LaPbO2Br in #107, +2% biaxial (001) strain at constant perpendicular cell length
functional: DFT (r2SCAN)
static dielectric constant: 21.3

AgAlSiTe2Se2 in #5
functional: r²SCAN+D4
static dielectric constant: 9.5

sillenite Bi12GeO20
functional: revPBE+D3
static dielectric constant: 32.6
measured: static permittivity 38 (point group 23, single crystal)

CdBe7S5Se3 in #156, biaxially strained by +0.5% in the (0001) plane
functional: DFT (r2SCAN)
static dielectric constant: 7.8

SnO(SO4) in #62
functional: hybrid DFT (HSE06)
static dielectric constant: 7.7

scheelite-type CaMoO4, +3% biaxial (110) strain at constant perpendicular cell length
functional: DFT (r2SCAN)
static dielectric constant: 12.3
measured: unstrained CaMoO4 (I41/a): static permittivity 10.79

ordered Sr0.75Ca0.25O in #221
functional: DFT (r2SCAN)
static dielectric constant: 39.4

CaO3 in #41
functional: DFT (r2SCAN)
static dielectric constant: 8.8

La3AlVSe7 in P63
functional: r²SCAN+rVV10 and HSE06
static dielectric constant: 15.2

Sr2SnO4 in #55
functional: DFT (r2SCAN)
static dielectric constant: 11.8

LaY5N6 in #12
functional: DFT (r2SCAN)
static dielectric constant: 272.0

Sr2Co(SeO3)3 in #2
functional: r²SCAN+U and HSE06
static dielectric constant: 8.6

CsLaP4O12 in #4
functional: DFT (r2SCAN)
static dielectric constant: 6.8

K2TiF6 in #164
functional: DFT (r2SCAN)
static dielectric constant: 7.8

ScAlCO in #186
functional: DFT (r2SCAN)
static dielectric constant: 19.2

K2Al2Po3Te in #42
functional: DFT (PBEsol)
static dielectric constant: 11.3